| formula | symmetry | system | method | remark | charge-state transition level (1+/1-) referenced to the VBM [eV] | charge-state transition level (1+/1-) under the CBM [eV] |
|---|---|---|---|---|---|---|
| BiCdS2Br | C2/m | Br vacancy | r2SCAN with HSE06 band edges | further charges may be stable | 2.18 | 0.40 |